DFT results

crystal, symmetry, functional, result, observed
triclinic NaC4N3, "P-1, No. 2", r²SCAN shifted to the HSE06 gap, refractive index extrapolated to infinite wavelength 1.67; ε∞ 2.80; refractive index at 589 nm 1.71; birefringence in the long-wavelength limit 0.409; 589 nm birefringence 0.446; reciprocal dispersive power 28, -
orthorhombic ordered Mg0.75Cd0.25O, "Pmmm, No. 47", r²SCAN shifted to the HSE06 gap, refractive index extrapolated to infinite wavelength 1.83; ε∞ 3.35; refractive index at 589 nm 1.86; birefringence in the long-wavelength limit 0.037; 589 nm birefringence 0.042; reciprocal dispersive power 39, -
rhombohedral Li4Sc3NpSe8, "R-3m, No. 166", r²SCAN shifted to the HSE06 gap, refractive index extrapolated to infinite wavelength 2.65; ε∞ 7.02; refractive index at 589 nm 3.03; birefringence in the long-wavelength limit 0.336; 589 nm birefringence 0.664; direct optical absorption onset E_onset at 1 μm⁻¹ 1.57 eV, -
monoclinic Fr2AuOH, "P21/m, No. 11", r²SCAN+rVV10 shifted to the HSE06 gap, refractive index extrapolated to infinite wavelength 2.06; ε∞ 4.25; refractive index at 589 nm 2.20; birefringence in the long-wavelength limit 0.036; 589 nm birefringence 0.059; reciprocal dispersive power 8.9, -
tetragonal Y2Mo3O12, "P-421m, No. 113", r²SCAN shifted to the HSE06 gap, refractive index extrapolated to infinite wavelength 1.90; ε∞ 3.62; refractive index at 589 nm 1.95; birefringence in the long-wavelength limit 0.027; 589 nm birefringence 0.031; reciprocal dispersive power 29, "refractive index 2.031 (tetragonal, at 570 nm, along c)"
monoclinic ordered K1.5Na0.5PaSe3, "C2/m, No. 12", r²SCAN+rVV10 shifted to the HSE06 gap, refractive index extrapolated to infinite wavelength 2.16; ε∞ 4.66; refractive index at 589 nm 2.32; birefringence in the long-wavelength limit 0.142; 589 nm birefringence 0.255; direct optical absorption onset E_onset at 1 μm⁻¹ 2.16 eV, -
Ag5PdF8, I-4, r²SCAN shifted to the HSE06 gap, refractive index extrapolated to infinite wavelength 2.52; ε∞ 6.34; birefringence in the long-wavelength limit 0.304; 589 nm birefringence 0.306; direct optical absorption onset E_onset at 1 μm⁻¹ 1.20 eV; calculated absorption edge offset above Eg 0.15 eV, -
orthorhombic BaIn4Te7, "Pmn21, No. 31", r²SCAN+rVV10 shifted to the HSE06 gap, refractive index extrapolated to infinite wavelength 2.88; ε∞ 8.32; refractive index at 589 nm 3.48; birefringence in the long-wavelength limit 0.250; 589 nm birefringence 0.504; direct optical absorption onset E_onset at 1 μm⁻¹ 1.76 eV, -
K2InNpCl6, C2/m, r²SCAN+rVV10 shifted to the HSE06 gap, refractive index extrapolated to infinite wavelength 1.70; ε∞ 2.88; refractive index at 589 nm 1.73; birefringence in the long-wavelength limit 0.021; 589 nm birefringence 0.026; reciprocal dispersive power 30, -
monoclinic SiO2, "C2/m, No. 12", r²SCAN shifted to the HSE06 gap, refractive index extrapolated to infinite wavelength 1.36; ε∞ 1.86; refractive index at 589 nm 1.37; birefringence in the long-wavelength limit 0.002; 589 nm birefringence 0.002; reciprocal dispersive power 86, "SiO2 (amorphous): electronic permittivity 2.098 (extrapolated from visible refractive index, refractive index dispersion); SiO2 (quartz, P3121): size of the birefringence 0.009 (approximate value); SiO2 (α-quartz, P3121): refractive index 1.5442 (at 589.2 nm)"
orthorhombic Li6H4O, "Cmcm, No. 63", r²SCAN shifted to the HSE06 gap, refractive index extrapolated to infinite wavelength 1.80; ε∞ 3.24; refractive index at 589 nm 1.85; birefringence in the long-wavelength limit 0.021; 589 nm birefringence 0.022; reciprocal dispersive power 23, -
Bi2WO4(TeO3)2, C2/c, r²SCAN+rVV10 shifted to the HSE06 gap, refractive index extrapolated to infinite wavelength 2.29; ε∞ 5.23; refractive index at 589 nm 2.37; birefringence in the long-wavelength limit 0.059; 589 nm birefringence 0.067; reciprocal dispersive power 20, -
hexagonal Rb4Na2BiSb, "P-6m2, No. 187", r²SCAN+rVV10 shifted to the HSE06 gap, refractive index extrapolated to infinite wavelength 2.69; ε∞ 7.23; refractive index at 589 nm 3.21; birefringence in the long-wavelength limit 0.139; 589 nm birefringence 0.071; direct optical absorption onset E_onset at 1 μm⁻¹ 0.84 eV, -
orthorhombic Mo2O5, "Pmmn, No. 59", r²SCAN+U+rVV10 shifted to the HSE06 gap, refractive index extrapolated to infinite wavelength 2.45; ε∞ 6.00; refractive index at 589 nm 2.75; birefringence in the long-wavelength limit 0.179; 589 nm birefringence 0.449; direct optical absorption onset E_onset at 1 μm⁻¹ 1.86 eV, -
monoclinic Rb2PuBr4Cl2, "C2/m, No. 12", r²SCAN+rVV10 shifted to the HSE06 gap, refractive index extrapolated to infinite wavelength 1.85; ε∞ 3.42; refractive index at 589 nm 1.93; birefringence in the long-wavelength limit 0.056; 589 nm birefringence 0.093; direct optical absorption onset E_onset at 1 μm⁻¹ 2.36 eV, -
monoclinic AgTeBr, "P21/m, No. 11", r²SCAN+rVV10 shifted to the HSE06 gap, refractive index extrapolated to infinite wavelength 2.85; ε∞ 8.12; refractive index at 589 nm 3.46; birefringence in the long-wavelength limit 0.834; 589 nm birefringence 1.625; direct optical absorption onset E_onset at 1 μm⁻¹ 1.45 eV, -
Ce2N2Te, I4/mmm, r²SCAN shifted to the HSE06 gap+SOC, refractive index extrapolated to infinite wavelength 3.49; ε∞ 12.2; refractive index at 589 nm 4.07; birefringence in the long-wavelength limit 0.291; 589 nm birefringence 0.030; direct optical absorption onset E_onset at 1 μm⁻¹ 1.30 eV, -
tetragonal Ba2RhO3F, "P4/nmm, No. 129", r²SCAN shifted to the HSE06 gap, refractive index extrapolated to infinite wavelength 2.39; ε∞ 5.73; refractive index at 589 nm 2.91; birefringence in the long-wavelength limit 0.439; 589 nm birefringence 0.755; direct optical absorption onset E_onset at 1 μm⁻¹ 2.17 eV, -
monoclinic AlS, "C2/m, No. 12", r²SCAN+rVV10 shifted to the HSE06 gap, refractive index extrapolated to infinite wavelength 2.27; ε∞ 5.16; refractive index at 589 nm 2.38; birefringence in the long-wavelength limit 0.073; 589 nm birefringence 0.087; reciprocal dispersive power 16, -
monoclinic C11H14O2S, "P21, No. 4", r²SCAN+rVV10 shifted to the HSE06 gap, refractive index extrapolated to infinite wavelength 1.73; ε∞ 2.98; refractive index at 589 nm 1.75; birefringence in the long-wavelength limit 0.161; 589 nm birefringence 0.177; reciprocal dispersive power 36, -
triclinic C34H32N2S2, "P-1, No. 2", r²SCAN+rVV10 shifted to the HSE06 gap, refractive index extrapolated to infinite wavelength 2.05; ε∞ 4.21; refractive index at 589 nm 2.51; birefringence in the long-wavelength limit 1.003; 589 nm birefringence 1.920; direct optical absorption onset E_onset at 1 μm⁻¹ 2.45 eV, -
C12H8Br2N2O2, P21/c, r²SCAN+rVV10 shifted to the HSE06 gap, refractive index extrapolated to infinite wavelength 1.90; ε∞ 3.62; refractive index at 589 nm 2.00; birefringence in the long-wavelength limit 0.397; 589 nm birefringence 0.456; reciprocal dispersive power 8.8, -
KBe4SbO7, P63mc, r²SCAN shifted to the HSE06 gap, refractive index extrapolated to infinite wavelength 1.76; ε∞ 3.11; refractive index at 589 nm 1.78; birefringence in the long-wavelength limit 0.000; 589 nm birefringence 0.000; reciprocal dispersive power 68, -
triclinic SrMgCr(PO4)2, "P-1, No. 2", r²SCAN+U shifted to the HSE06 gap, refractive index extrapolated to infinite wavelength 1.67; ε∞ 2.80; refractive index at 589 nm 1.69; birefringence in the long-wavelength limit 0.019; 589 nm birefringence 0.021; reciprocal dispersive power 67, -